Q: What does GGA-PBEsol give for ThCsS2 (space group R-3m, #166)?
A: The cell volume V (hexagonal axes, 12 atoms) is 350.0 Å³.

Q: What does GGA-PBE give for Cu?
A: The cell volume V (4 atoms) is 48.35 Å³.